First-principles data

C₁₀H₂N₄O₈Pb₃ [C2/c]
functional: r²SCAN + SOC
valence spin splitting: 0.00 meV
valence spin splitting coefficient α: 0.00 eV Å
conduction spin splitting: 0.00 meV
conduction spin splitting coefficient α: 0.00 eV Å

KZn₄P₃ [R3̄m]
functional: r²SCAN + SOC
valence spin splitting: 0.00 meV
valence spin splitting coefficient α: 0.00 eV Å
conduction spin splitting: 0.00 meV
conduction spin splitting coefficient α: 0.00 eV Å

C₂₂H₁₂N₂ [P2₁/c]
functional: r²SCAN + SOC
valence spin splitting: 0.00 meV
valence spin splitting coefficient α: 0.00 eV Å
conduction spin splitting: 0.00 meV
conduction spin splitting coefficient α: 0.00 eV Å

C₁₅H₂₁BrO₂ [P2₁]
functional: r²SCAN + SOC
valence spin splitting: 0.00 meV
conduction spin splitting: 0.00 meV

CaAl₂Si₆O₁₆ [P1]
functional: r²SCAN + SOC
valence spin splitting: 7 meV
conduction spin splitting: 0.00 meV

CsLu₂F₇ [Cmmm]
functional: r²SCAN + SOC
valence spin splitting: 0.00 meV
valence spin splitting coefficient α: 0.00 eV Å
conduction spin splitting: 0.00 meV
conduction spin splitting coefficient α: 0.00 eV Å

RbPdHBr₆ [P1̄]
functional: r²SCAN + SOC
valence spin splitting: 0.00 meV
valence spin splitting coefficient α: 0.00 eV Å
conduction spin splitting: 0.00 meV
conduction spin splitting coefficient α: 0.00 eV Å

Ca10(O2)(PO4)6 [P-3]
functional: r²SCAN + SOC
valence spin splitting: 0.00 meV
valence spin splitting coefficient α: 0.00 eV Å
conduction spin splitting: 0.00 meV
conduction spin splitting coefficient α: 0.00 eV Å

Rb₄GeS₄ [P4₂/nmc]
functional: r²SCAN + SOC
valence spin splitting: 0.00 meV
valence spin splitting coefficient α: 0.00 eV Å
conduction spin splitting: 0.00 meV
conduction spin splitting coefficient α: 0.00 eV Å

AgCuAl₂Se₄ [I4̄2m]
functional: r²SCAN + SOC
valence spin splitting: 0.00 meV
conduction spin splitting: 0.00 meV
conduction spin splitting coefficient α: 0.09 eV Å

Ag2Zr(BO3)2 [C2/m]
functional: r²SCAN + SOC
valence spin splitting: 0.00 meV
valence spin splitting coefficient α: 0.00 eV Å
conduction spin splitting: 0.00 meV
conduction spin splitting coefficient α: 0.00 eV Å

K4Zn2SnGe [Amm2]
functional: r²SCAN + SOC
valence spin splitting: 0.00 meV
valence spin splitting coefficient α: 0.10 eV Å
conduction spin splitting: 0.00 meV

C₁₇H₁₂ClNO [P1̄]
functional: r²SCAN + SOC
valence spin splitting: 0.00 meV
valence spin splitting coefficient α: 0.00 eV Å
conduction spin splitting: 0.00 meV
conduction spin splitting coefficient α: 0.00 eV Å

ordered BaHf₀.₅Ti₀.₅S₃ [R3̄m]
functional: r²SCAN + SOC
valence spin splitting: 0.00 meV
valence spin splitting coefficient α: 0.00 eV Å
conduction spin splitting: 0.00 meV
conduction spin splitting coefficient α: 0.00 eV Å

SrYAuS₃ [P2₁/m]
functional: r²SCAN + SOC
valence spin splitting: 0.00 meV
valence spin splitting coefficient α: 0.00 eV Å
conduction spin splitting: 0.00 meV
conduction spin splitting coefficient α: 0.00 eV Å

NaLiCeBr₆ [P3̄1c]
functional: r²SCAN + SOC
valence spin splitting: 0.00 meV
valence spin splitting coefficient α: 0.00 eV Å
conduction spin splitting: 0.00 meV
conduction spin splitting coefficient α: 0.00 eV Å

Ba₆Bi₂AsN [P2₁/c]
functional: r²SCAN + SOC
valence spin splitting: 0.00 meV
valence spin splitting coefficient α: 0.00 eV Å
conduction spin splitting: 0.00 meV
conduction spin splitting coefficient α: 0.00 eV Å

Bi₂MgF₁₂ [P1̄]
functional: r²SCAN + SOC
valence spin splitting: 0.00 meV
valence spin splitting coefficient α: 0.00 eV Å
conduction spin splitting: 0.00 meV
conduction spin splitting coefficient α: 0.00 eV Å

Tl(H₂S)(SH) [P1̄]
functional: r²SCAN + SOC
valence spin splitting: 0.00 meV
valence spin splitting coefficient α: 0.00 eV Å
conduction spin splitting: 0.00 meV
conduction spin splitting coefficient α: 0.00 eV Å

Na2CeCdSe4 [P2/m]
functional: r²SCAN + SOC
valence spin splitting: 0.00 meV
valence spin splitting coefficient α: 0.00 eV Å
conduction spin splitting: 0.00 meV
conduction spin splitting coefficient α: 0.00 eV Å

TaVRu₂Sb₂ [Pm]
functional: r²SCAN + SOC
valence spin splitting: 0.00 meV
valence spin splitting coefficient α: 0.15 eV Å
conduction spin splitting: 0.00 meV

CaAl₄S₇ [Pmn2₁]
functional: r²SCAN + SOC
valence spin splitting: 3 meV
conduction spin splitting: 0.00 meV

ordered K₀.₅Li₀.₅LaBr₄ [P2/m]
functional: r²SCAN + SOC
valence spin splitting: 0.00 meV
valence spin splitting coefficient α: 0.00 eV Å
conduction spin splitting: 0.00 meV
conduction spin splitting coefficient α: 0.00 eV Å

LiSrIBr₂ [P2₁/m]
functional: r²SCAN + SOC
valence spin splitting: 0.00 meV
valence spin splitting coefficient α: 0.00 eV Å
conduction spin splitting: 0.00 meV
conduction spin splitting coefficient α: 0.00 eV Å